With r²SCAN + SOC, we obtain for holes in TbAgPb (P63mc) (remark: The undoped crystal's own electrons and holes change the coefficient by 10 μV/K or more up to 10²⁰ per cm³ at 300 K, up to 10²⁰ at 600 K and up to 10²¹ at 900 K, and the second set's often at heavier doping and lower temperature too. Those values, of which some even have their sign reversed, hang on the overlap, and on giving electrons and holes the same relaxation time. r2SCAN can close a real gap. In the DFT code and without spin-orbit coupling, HSE06 gives these bands no gap) a Seebeck coefficient at 300 K and a carrier concentration of 1e+18 cm⁻³ of -16 uV/K, a Seebeck coefficient at 300 K and a carrier concentration of 1e+19 cm⁻³ of -16 uV/K, a Seebeck coefficient at 300 K and a carrier concentration of 1e+20 cm⁻³ of -16 uV/K and a Seebeck coefficient at 300 K and a carrier concentration of 1e+21 cm⁻³ of 11 uV/K.
With MACE-MPA-0 (machine-learned potential), we obtain for Co3CuAl2 (#99) (-3% biaxial strain in the (001) plane) a lowest optical-branch frequency at the BZ center (negative for an imaginary mode) of 115.0 cm-1.
Calculations on Y3FeSn3 (#12) with r²SCAN yield an yttrium 4d density of states at the Fermi energy per eV per yttrium atom of 0.57, an iron 3d density of states at the Fermi energy per eV per iron atom of 0.67, a tin 5s density of states at the Fermi energy per eV per tin atom of 0.010 and a tin 5p density of states at the Fermi energy per eV per tin atom of 0.17.
With r²SCAN, we obtain for A15 trimolybdenum silicide a bulk modulus K of 265 GPa.